Computed values

| Compound | Space group | System | Theory | Result |
|---|---|---|---|---|
| cesium lithium silver bromide Cs₂LiAgBr₄ | P4̄m2 | - | the Bethe-Salpeter equation (on r2SCAN's bands) | Bethe-Salpeter binding energy Eb of the first singlet exciton 1.024 eV; splitting between the lowest singlet and the lowest bright exciton 0.000 meV; total oscillator strength density of the lowest-lying bright exciton 1.13 per nm³; exciton singlet–triplet splitting 228.4 meV |
| CdClF | Pnma | - | the Bethe-Salpeter equation (on r2SCAN's bands) | Bethe-Salpeter binding energy Eb of the first singlet exciton 0.441 eV |
| BaB₄O₇ | R3̄ | gap: G0W0 | the Bethe-Salpeter equation (on r2SCAN's bands) | Bethe-Salpeter binding energy Eb of the first singlet exciton 0.855 eV; splitting between the lowest singlet and the lowest bright exciton 468 meV; energy of the first non-dark singlet exciton relative to the lowest singlet 0.000 meV; total oscillator strength density of the lowest-lying bright exciton 0.49 per nm³; lowest bright exciton oscillator strength for optimally polarised light 0.7 per nm³; exciton singlet–triplet splitting 44.3 meV |
| cubic perovskite CsMgF₃ | - | - | the Bethe-Salpeter equation (on r2SCAN's bands) | Bethe-Salpeter binding energy Eb of the first singlet exciton 1.158 eV; splitting between the lowest singlet and the lowest bright exciton 0.000 meV; energy of the first non-dark singlet exciton relative to the lowest singlet 0.000 meV; total oscillator strength density of the lowest-lying bright exciton 15.44 per nm³; lowest bright exciton oscillator strength for optimally polarised light 15.4 per nm³; exciton singlet–triplet splitting 251.1 meV |
| Na₃HTe | P6₃/mmc | - | the Bethe-Salpeter equation (on r2SCAN's bands) | Bethe-Salpeter binding energy Eb of the first singlet exciton 0.332 eV; splitting between the lowest singlet and the lowest bright exciton 25 meV; total oscillator strength density of the lowest-lying bright exciton 5.02 per nm³; exciton singlet–triplet splitting 231.8 meV |
| Sr(PF₆)F | P42₁2 | gap: G0W0 | the Bethe-Salpeter equation (on r2SCAN's bands) | Bethe-Salpeter binding energy Eb of the first singlet exciton 1.995 eV; splitting between the lowest singlet and the lowest bright exciton 23 meV; energy of the first non-dark singlet exciton relative to the lowest singlet 23 meV; exciton singlet–triplet splitting 301.7 meV |
| RbReO₂Cl₄ | P1 | - | the Bethe-Salpeter equation (on r2SCAN's bands) | Bethe-Salpeter binding energy Eb of the first singlet exciton 1.580 eV; exciton singlet–triplet splitting 94.1 meV |
| beta-SnF₂ | - | - | the Bethe-Salpeter equation (on r2SCAN's bands) | Bethe-Salpeter binding energy Eb of the first singlet exciton 0.835 eV; splitting between the lowest singlet and the lowest bright exciton 16 meV; energy of the first non-dark singlet exciton relative to the lowest singlet 16 meV; total oscillator strength density of the lowest-lying bright exciton 6.44 per nm³; lowest bright exciton oscillator strength for optimally polarised light 19.3 per nm³; exciton singlet–triplet splitting 873.4 meV |
| Na₂VO₂N | C2/c | - | the Bethe-Salpeter equation (on r2SCAN's bands) | Bethe-Salpeter binding energy Eb of the first singlet exciton 1.133 eV; splitting between the lowest singlet and the lowest bright exciton 2 meV; energy of the first non-dark singlet exciton relative to the lowest singlet 2 meV; total oscillator strength density of the lowest-lying bright exciton 3.18 per nm³; lowest bright exciton oscillator strength for optimally polarised light 9.5 per nm³; exciton singlet–triplet splitting 125.4 meV |
| Cs₂Se₂O₅ | C2/c | gap: G0W0 | the Bethe-Salpeter equation (on r2SCAN's bands) | Bethe-Salpeter binding energy Eb of the first singlet exciton 2.039 eV; splitting between the lowest singlet and the lowest bright exciton 65 meV; energy of the first non-dark singlet exciton relative to the lowest singlet 65 meV; total oscillator strength density of the lowest-lying bright exciton 0.66 per nm³; lowest bright exciton oscillator strength for optimally polarised light 2.0 per nm³; exciton singlet–triplet splitting 709.9 meV |
| Nb₂NF₇ | Ima2 | - | the Bethe-Salpeter equation (on r2SCAN's bands) | Bethe-Salpeter binding energy Eb of the first singlet exciton 1.251 eV; splitting between the lowest singlet and the lowest bright exciton 140 meV; energy of the first non-dark singlet exciton relative to the lowest singlet 140 meV; total oscillator strength density of the lowest-lying bright exciton 1.10 per nm³; lowest bright exciton oscillator strength for optimally polarised light 3.3 per nm³; exciton singlet–triplet splitting 77.0 meV |
| Na2BaTi2N4 | I41/acd | gap: HSE06 | the Bethe-Salpeter equation (on r2SCAN's bands) | Bethe-Salpeter binding energy Eb of the first singlet exciton 0.560 eV; energy of the first non-dark singlet exciton relative to the lowest singlet 144 meV; exciton singlet–triplet splitting 41.1 meV |
| RbHSO₄ | P1 | gap: G0W0 | the Bethe-Salpeter equation (on r2SCAN's bands) | Bethe-Salpeter binding energy Eb of the first singlet exciton 1.604 eV; splitting between the lowest singlet and the lowest bright exciton 737 meV; total oscillator strength density of the lowest-lying bright exciton 0.16 per nm³; lowest bright exciton oscillator strength for optimally polarised light 0.5 per nm³; exciton singlet–triplet splitting 308.8 meV |
| InPS4 | I-4 | - | the Bethe-Salpeter equation (on r2SCAN's bands) | Bethe-Salpeter binding energy Eb of the first singlet exciton 0.276 eV; splitting between the lowest singlet and the lowest bright exciton 42 meV; total oscillator strength density of the lowest-lying bright exciton 0.92 per nm³; lowest bright exciton oscillator strength for optimally polarised light 2.8 per nm³ |
| MgSiF6 | P312 | - | the Bethe-Salpeter equation (on r2SCAN's bands) | Bethe-Salpeter binding energy Eb of the first singlet exciton 1.876 eV; splitting between the lowest singlet and the lowest bright exciton 0.000 meV; energy of the first non-dark singlet exciton relative to the lowest singlet 0.000 meV; total oscillator strength density of the lowest-lying bright exciton 0.13 per nm³; lowest bright exciton oscillator strength for optimally polarised light 0.2 per nm³; exciton singlet–triplet splitting 336.6 meV |
| Cs₂(HF₂)Br | P4/mmm | - | the Bethe-Salpeter equation (on r2SCAN's bands) | Bethe-Salpeter binding energy Eb of the first singlet exciton 0.754 eV; splitting between the lowest singlet and the lowest bright exciton 0.000 meV; total oscillator strength density of the lowest-lying bright exciton 1.11 per nm³; exciton singlet–triplet splitting 46.9 meV |
| CsTlF2 | R-3m | - | the Bethe-Salpeter equation (on r2SCAN's bands) | Bethe-Salpeter binding energy Eb of the first singlet exciton 0.914 eV; splitting between the lowest singlet and the lowest bright exciton 0.000 meV; total oscillator strength density of the lowest-lying bright exciton 6.15 per nm³; lowest bright exciton oscillator strength for optimally polarised light 9.2 per nm³; exciton singlet–triplet splitting 541.3 meV |
| K₂GeF₆ | P3̄m1 | gap: G0W0 | the Bethe-Salpeter equation (on r2SCAN's bands) | Bethe-Salpeter binding energy Eb of the first singlet exciton 2.671 eV; splitting between the lowest singlet and the lowest bright exciton 644 meV; energy of the first non-dark singlet exciton relative to the lowest singlet 644 meV; total oscillator strength density of the lowest-lying bright exciton 1.63 per nm³; lowest bright exciton oscillator strength for optimally polarised light 4.9 per nm³; exciton singlet–triplet splitting 339.9 meV |
| K2CaSnCl6 | Fm-3m | - | the Bethe-Salpeter equation (on r2SCAN's bands) | Bethe-Salpeter binding energy Eb of the first singlet exciton 0.856 eV; splitting between the lowest singlet and the lowest bright exciton 0.000 meV; total oscillator strength density of the lowest-lying bright exciton 5.61 per nm³; lowest bright exciton oscillator strength for optimally polarised light 5.6 per nm³; exciton singlet–triplet splitting 1051.9 meV |
| Li₂SiF₆ | P312 | - | the Bethe-Salpeter equation (on r2SCAN's bands) | Bethe-Salpeter binding energy Eb of the first singlet exciton 2.177 eV; splitting between the lowest singlet and the lowest bright exciton 0.000 meV; total oscillator strength density of the lowest-lying bright exciton 0.16 per nm³; lowest bright exciton oscillator strength for optimally polarised light 0.2 per nm³; exciton singlet–triplet splitting 364.0 meV |
| double perovskite Cs2NaSbCl6 | Fm-3m | - | the Bethe-Salpeter equation (on r2SCAN's bands) | Bethe-Salpeter binding energy Eb of the first singlet exciton 0.904 eV; splitting between the lowest singlet and the lowest bright exciton 0.000 meV; total oscillator strength density of the lowest-lying bright exciton 2.74 per nm³; lowest bright exciton oscillator strength for optimally polarised light 2.7 per nm³; exciton singlet–triplet splitting 1032.3 meV |
| RbC2O2 | P4/mmm | - | the Bethe-Salpeter equation (on r2SCAN's bands) | Bethe-Salpeter binding energy Eb of the first singlet exciton 2.938 eV; splitting between the lowest singlet and the lowest bright exciton 2226 meV; energy of the first non-dark singlet exciton relative to the lowest singlet 2226 meV; exciton singlet–triplet splitting 301.6 meV |
| RbScF4 | P4/mmm | - | the Bethe-Salpeter equation (on r2SCAN's bands) | Bethe-Salpeter binding energy Eb of the first singlet exciton 2.695 eV; splitting between the lowest singlet and the lowest bright exciton 0.000 meV; total oscillator strength density of the lowest-lying bright exciton 0.19 per nm³; lowest bright exciton oscillator strength for optimally polarised light 0.3 per nm³; exciton singlet–triplet splitting 187.5 meV |
| Hg3HfCl6 | P-1 | - | the Bethe-Salpeter equation (on r2SCAN's bands) | Bethe-Salpeter binding energy Eb of the first singlet exciton 0.395 eV; splitting between the lowest singlet and the lowest bright exciton 0.000 meV; total oscillator strength density of the lowest-lying bright exciton 3.70 per nm³; lowest bright exciton oscillator strength for optimally polarised light 11.1 per nm³; exciton singlet–triplet splitting 436.2 meV |